DFT results

Fe3Sn (Pm-3m)
functional: r2SCAN+SOC
orbital moment per Fe atom (M ∥ a): 0.057 μB

C₃₂H₂₄Cl₂Cu₂N₄O₆ (P1̄, No. 2)
functional: r2SCAN+rVV10
m_e* (DOS): 13 m0
effective density of states at the conduction band edge at room temperature: 1.1e+21 cm^-3
CB1–CB2 separation within the CBM spin channel: 0.01 eV
spin splitting between the conduction band edges: 0.56 eV
hole effective mass: 46 m0
effective hole mass for density of states calculations: 8.1 m0

Sr₃In₂As₄ (C2/c, No. 15), at 600 K
functional: r2SCAN+rVV10
lattice thermal conductivity along the a axis within a single 100 nm grain: 0.56 W m-1 K-1
lattice thermal conductivity κ_L of an individual 100 nm crystallite along the b axis: 0.63 W m-1 K-1
lattice thermal conductivity κ_L of an individual 100 nm crystallite along the c axis: 0.47 W m-1 K-1

BaRhGe (P2₁/c, No. 14)
functional: DFT (r2SCAN)
absorption cross section per particle volume (C_abs/V) for a small sphere immersed in water, 400 to 700 nm: 19 μm²/μm³
absorption cross section per particle volume (C_abs/V) for a small sphere immersed in water, 700 to 1350 nm: 5.9 μm²/μm³

La₅SnSb₄ (I4/m, No. 87)
functional: r2SCAN+rVV10
normalized first moment of the occupied Sn 5p projected density of states about E_F: -0.77 eV
antimony 5s occupation number per atom: 1.5
normalized first moment of the occupied Sb 5s projected density of states about E_F: -8.33 eV
antimony 5p occupation number per atom: 3.8
normalized first moment of the occupied Sb 5p projected density of states about E_F: -1.54 eV

Fe2Co3Ir2 (C2/m)
functional: DFT (r2SCAN)
magnetic moment on the iron atom: 2.98 μB
magnetic moment on the iridium atom: 0.34 μB

C₂₂H₂₂CoN₄O₆ (P1̄, No. 2)
functional: r2SCAN+rVV10
mean Bader charge on nitrogen atoms: -1.08 e
mean Bader charge on hydrogen atoms: 0.18 e
mean Bader charge on cobalt atoms: 1.42 e
mean Bader charge on carbon atoms: 0.30 e
mean Bader charge on oxygen atoms: -1.26 e

Sr₄NpN₅ (I4, No. 79)
functional: r2SCAN shifted to the HSE06 gap+SOC
long-wavelength limit of the optical refractive index n_∞: 2.42
electronic contribution to the dielectric constant: 5.84
n at 589 nm: 2.64
optical birefringence (λ → ∞): 0.123
optical anisotropy Δn (589 nm): 0.092
direct absorption onset at α = 1 μm⁻¹: 2.29 eV

spinel Y₂CdSe₄ (Fd3̄m, No. 227)
functional: r2SCAN+rVV10
distance to the convex hull: 3 meV atom⁻¹
cohesive energy: 4.74 eV atom⁻¹
ρ: 5.05 g/cm^3

RbZn2(BO3)Br2 (R32), at 300 K
functional: DFT (r2SCAN)
v_median of heat-carrying phonons: 1.4 km s⁻¹

glassy Zn₀.₅₆Ga₀.₂₆Al₀.₁In₀.₀₈O₁.₂₂
functional: r2SCAN+rVV10
remark: a learned potential made the glass
mass density: 5.250 g/cm^3
tensile modulus: 94.882 GPa
average cation coordination: 4.364
mean bond length ⟨d⟩: 1.955 Å
formation energy: -1.872 eV atom⁻¹

Gd2YMg3AuGa2 (Amm2)
functional: DFT (r2SCAN)
gallium electric field gradient (V_zz): -4.35 ×10²¹ V/m²
η_Q(Ga): 0.20
size of the Ga NMR quadrupolar coupling C_Q: 18.0 MHz
highest nuclear quadrupole resonance frequency of gallium: 9.05 MHz

glassy Zn₀.₆₆Si₀.₂₂Ga₀.₁₂O₁.₂₈
functional: r2SCAN+rVV10
remark: a learned potential made the glass
mass density: 4.62 g/cm^3

NaSrBr3 (R-3)
functional: DFT (r2SCAN)
magnetization M: 0.0 μ_B/atom

FeVO4 (Cmcm)
functional: DFT (r2SCAN)
theoretical E_g (direct): 1.71 eV
expt.: FeVO4 (phase I, P-1): band gap = 2.1 eV

Si3N4 (P63/m), Zn migration by the interstitial mechanism, β-phase, charge +2
functional: hybrid DFT (HSE06)
remark: The lowest form's or the saddle's largest moves, in the smaller cell and then in HSE06, add up to over 0.8 Å, so HSE06's value is less sure
ΔE_m ([0 0 1] direction): 0.04 eV

cubic CdTe(110) covered by rhombohedral MgAl₂Se₄(0001)
functional: r2SCAN+rVV10
work of separation per unit area: 0.15 J/m2
smallest cross-interface atomic separation: 3.68 Å
dipole-induced potential shift at the interface: -0.10 eV

BiAlSe (P2₁/m, No. 11)
functional: r2SCAN+rVV10 shifted to the HSE06 gap
theoretical onset–gap separation (E_onset − E_gap): 0.25 eV
direct absorption onset at α = 10 μm⁻¹: 2.14 eV
absorption coefficient at 589 nm from direct transitions: 9.1 per μm
ideal PCE at 0.5 μm absorber thickness (direct transitions only): 23.3 %

Ba₂Pt₄In₃Sb (P4̄m2, No. 115)
functional: DFT (r2SCAN)
barium electric field gradient (V_zz): 0.68 ×10²¹ V/m²
size of the Ba NMR quadrupolar coupling C_Q: 3.86 MHz
highest nuclear quadrupole resonance frequency of barium: 1.98 MHz
antimony electric field gradient (V_zz): -11.2 ×10²¹ V/m²
η_Q(Sb): 0.00

Be₄MnO₅ (Cmc2₁, No. 36)
functional: r2SCAN+U
magnetization M: 0.0 μ_B/atom

amorphous Ni72Pt28
functional: DFT (r2SCAN)
remark: a learned potential made the glass
mass density: 13.1 g/cm^3

Sr₄Mg₂Sb₃As (Cm, No. 8)
functional: r2SCAN+rVV10
hole eff. mass (directional harmonic avg.): 0.700 m0

paraelectric strontium bismuth tantalate (I4/mmm, No. 139), (103) surface plane, half a plane of SrO₂ termination above TaO₃
functional: DFT (r2SCAN)
theoretical surface band gap: 2.57 eV

SrAs₂O₆ (P3̄1m, No. 162), fluorine substituting for oxygen (F_O)
functional: r2SCAN with HSE06 band edges
remark: further charges may be stable
ZPL energy for hole capture by the -1 charge state: 4.39 eV
Franck–Condon shift for hole capture at charge -1: 1.52 eV
average phonon energy for hole capture in charge state -1: 58 meV
lower-bound Huang-Rhys factor for capture of a hole by the defect with charge -1: 26.2
classical hole capture barrier (q = -1): 1.36 eV
E_em (radiative h⁺ capture, initial charge -1): 2.87 eV